Simulation summary

Q: What does rev-vdW-DF2 give for the (100) facet of CdNa2SiSe4 (I-4, no. 82) (16.7 Å thin film)?
A: The surface electron affinity (EA) is 3.94 eV.